According to DFT (r2SCAN), tetragonal PbSnSTe (#123) has a conventional cell volume of 119.4 Å³, a number of atoms in the cell of 4 and a volume per atom of 29.84 Å³.
According to DFT-PBEsol, tetragonal Y6Co4AgAu (#139) has a volume of the conventional unit cell (Z = 2) of 466.4 Å³.
At the DFT (r2SCAN) level, HfPd (P4/nmm) shows a conventional cell volume (4 atoms) of 72.66 Å³.
At the DFT-PBEsol level, Ta3NbV2N6 (P321) shows a cell volume V (12 atoms) of 126.5 Å³.
According to DFT-PBE, tetragonal Cs2PbCdCl6 (#123) has a unit cell volume of 338.1 Å³, a number of formula units Z of 1 and a volume per atom of 33.81 Å³.
According to DFT (LDA), Sr5Ca (P-62m) has a unit-cell volume (Z = 1) of 281.6 Å³.
At the r2SCAN-L level, cubic boron antimonide (#216) shows a unit cell volume of 145.4 Å³, a number of atoms in the cell of 8 and a volume per atom of 18.17 Å³.
According to DFT-PBE, monoclinic ordered Na0.5Li1.5AuBi (#6) has a unit cell volume (8 atoms) of 184.6 Å³ and a volume per atom of 23.08 Å³.